DFT results

Formula	Symmetry	System	Functional	Remark	Result
rhombohedral GaIn$_3$Se$_3$S	#160	+3% shear strain between [1-100] and [0001]	HSE06+D3(BJ)	-	min. optical phonon freq. at Γ (imag. as negative) 16.30 1/cm
orthorhombic Al$_2$GaAs$_2$Sb	#44	-	PBEsol	-	min. optical phonon freq. at Γ (imag. as negative) 66.06 1/cm
tetragonal Ni$_2$ZrSi$_2$	#139	-	PBEsol	-	min. optical phonon freq. at Γ (imag. as negative) 171.0 1/cm
monoclinic SnLiKS$_2$	#12	at 4 GPa	r²SCAN	-	min. optical phonon freq. at Γ (imag. as negative) 26.58 1/cm
monoclinic InAgTe$_2$O$_8$	#12	+3% biaxial strain in the (001) plane, other dimensions held	PET-MAD-S 1.6 (machine-learned potential)	doubtful: it relaxed to a cell whose proportions differ from the given one's by over 8%	min. optical phonon freq. at Γ (imag. as negative) 49.65 1/cm
β-HgS	#216	-0.5% uniaxial strain along [001]	PBEsol+D3	doubtful: the differences between the cells may be largely numerical noise or rounding	min. optical phonon freq. at Γ (imag. as negative) 215.0 1/cm
cubic ZnPdRhIn	#216	-	r²SCAN	-	min. optical phonon freq. at Γ (imag. as negative) 137.5 1/cm
Pb3CdSe4	C2/m	-	HSE06	-	min. optical phonon freq. at Γ (imag. as negative) 44.56 1/cm
tetragonal MoCu$_3$As$_2$	#115	-	r²SCAN	-	min. optical phonon freq. at Γ (imag. as negative) 60.36 1/cm
BaRuO4	I41/amd	-	SevenNet-l3i5 (machine-learned potential)	-	min. optical phonon freq. at Γ (imag. as negative) 63.11 1/cm
SrIn2I4	C2/m	-1.6% biaxial strain in the (010) plane	rVV10	-	min. optical phonon freq. at Γ (imag. as negative) 26.23 1/cm
AgInI4	I-4	-	MACE-MPA-0 (machine-learned potential)	-	min. optical phonon freq. at Γ (imag. as negative) 22.65 1/cm
tetragonal Al$_2$In$_2$PAs$_3$	#115	-	PBEsol	-	min. optical phonon freq. at Γ (imag. as negative) 54.76 1/cm
chalcopyrite LiInTe2	I-42d	+0.8% biaxial strain in the (110) plane	PBEsol	-	min. optical phonon freq. at Γ (imag. as negative) 39.21 1/cm; ε$_∞$ (isotropic average) 7.348; directionally averaged long-wavelength refractive index 2.711
CsMg4PAs2	#123	under 1.5 GPa	HISS	-	min. optical phonon freq. at Γ (imag. as negative) 49.32 1/cm
tetragonal Sr$_3$CaS$_4$	#123	-1.5% biaxial strain in the (100) plane	r2SCAN+D3(BJ)-ATM	-	min. optical phonon freq. at Γ (imag. as negative) 62.95 1/cm; ε$_∞$ (isotropic average) 4.415; directionally averaged long-wavelength refractive index 2.101